First-principles data

## tetragonal thallium zirconium bromide (Tl₂ZrBr₆) in P4/mnc, No. 128
r2SCAN+rVV10 results
cell volume V: 568.6 Å³
number of formula units Z: 2
volume per atom: 31.59 Å³

## cubic intermetallic Ca₄RhIn in F4̄3m, No. 216
r²SCAN results
unit cell volume (96 atoms): 2809 Å³

## monoclinic potassium lithium titanium sulfide (KLiTiS₃) in C2/c, No. 15
r²SCAN results
volume of the unit cell (24 atoms): 531.1 Å³

## triclinic C₉H₁₄N₄NiS₄ in P1̄, No. 2
r2SCAN+rVV10 results
unit cell volume: 667.5 Å³
number of atoms in the cell: 64